Computed values

Nb3TiMo4 in P4/mmm | HSE | unit-cell volume (Z = 1) 129.6 Å³
SnGeMo$_{2}$O$_{8}$ in Imm2, #44 | r²SCAN (remark: not the ground state) | unit-cell volume 265.6 Å³ | number of formula units Z 2
Co$_{6}$AlSi in P4/mmm, #123 | r²SCAN | unit-cell volume (8 atoms) 87.76 Å³ | volume per atom 10.97 Å³
Zn$_{2}$Mo$_{3}$O$_{8}$ in P6$_{3}$mc, #186 | GGA-PBEsol | unit-cell volume 283.7 Å³ | number of atoms in the cell 26
GeV$_{2}$O$_{7}$ in Pa$\bar{3}$, #205 | r2SCAN+U | unit-cell volume (Z = 4) 584.8 Å³
Sb$_{4}$SiSe$_{4}$ in P$\bar{3}$m1, #164 | r2SCAN+D4 | unit-cell volume (Z = 1) 244.6 Å³ | volume per atom 27.18 Å³
WNbCN in I$\bar{4}$m2, #119 | GGA-PBEsol | unit-cell volume (Z = 4) 166.5 Å³ | volume per atom 10.41 Å³
SrBi$_{2}$O$_{4}$ in R$\bar{3}$m, #166 | vdW-DF3-opt2 | unit-cell volume (hexagonal axes) 407.0 Å³ | number of formula units Z 3 | volume per atom 19.38 Å³
VMnCd in I4mm, #107 | GGA-PBEsol | unit-cell volume (Z = 2) 85.49 Å³
Al$_{2}$SbAs in P$\bar{4}$m2, #115 | rSCAN | unit-cell volume 104.3 Å³ | number of atoms in the cell 4
Cr$_{3}$WSi$_{8}$ in C222, #21 | SevenNet-l3i5 (machine-learned potential) | unit-cell volume 299.3 Å³ | number of atoms in the cell 24
TaAu in Cmme | HSE | unit-cell volume (Z = 4) 140.9 Å³
TaVC$_{2}$ in Pmm2, #25 | r²SCAN (remark: doubtful) | unit-cell volume 42.06 Å³ | number of atoms in the cell 4
In6Al2P6SbAs in Cm | BLYP+D3(BJ) | unit-cell volume 830.4 Å³ | number of formula units Z 2
BaTi$_{2}$N$_{2}$Se$_{2}$ in Immm, #71 | r²SCAN | unit-cell volume (14 atoms) 259.4 Å³
Al$_{2}$PAs in Cm, #8 | GGA-PBE | unit-cell volume (16 atoms) 359.5 Å³